First-principles data

Compound & Space group & Theory & Unit-cell volume [Å³] & Number of formula units Z \\
\hline
tetragonal Sc$_4$Pt$_5$ & P4/m & DFT (r2SCAN) & 163.8 & 1 \\